Calculations on Hf2ThN4 (Cmcm) with HSE yield a theoretical energy gap of 0.44 eV.

Calculations on In3MgK3Br8 (R-3m) with r2SCAN+rVV10 yield an energy separation between the two highest valence bands of 0.04 eV.

Calculations on a tetragonal NbPd3 (001) contact to tetragonal Hg2GeSe4 (001) with r2SCAN+rVV10 with HSE06 band edges (remark: this method failed a lab check: a barrier's change between two metals on one substrate) yield an electron barrier height of 0.34 eV and a hole barrier height of 0.78 eV.

Calculations on B1 lithium chloride with HSE06+D3 yield a compression modulus of 40 GPa. As measured, it has a bulk modulus of 29.8 GPa (rocksalt, 298 K, isothermal, from compiled compressibilities).